Computed values

r2SCAN meta-GGA gives W9V (I4/mmm) a cell volume V of 625.6 Å³ and a number of formula units Z of 4. DFT-LDA predicts that B1 aluminum arsenide has a cell volume V (Z = 4) of 143.4 Å³ and a volume per atom of 17.93 Å³. PET-OMat-S (machine-learned potential) gives GaIn2As3 (I-4m2) a cell volume V of 331.9 Å³ and a number of formula units Z of 2. PBE+D3(BJ) predicts that Al2PCl (Pmn2_1) has a cell volume V (8 atoms) of 194.1 Å³ and a volume per atom of 24.26 Å³. r2SCAN meta-GGA predicts that NbZr6Hf (Amm2) has a cell volume V (Z = 2) of 359.8 Å³. PET-OMat-S (machine-learned potential) gives AlPtNi (Pnma) a cell volume V (Z = 4) of 159.5 Å³ and a volume per atom of 13.29 Å³. r2SCAN+rVV10 gives Bi5Ti3K3Te (P-6m2) a cell volume V of 377.8 Å³ and a number of formula units Z of 1. DFT (PBE) gives Nb6Al2O11 (P-3m1) a cell volume V of 226.7 Å³ and a number of atoms in the cell of 19.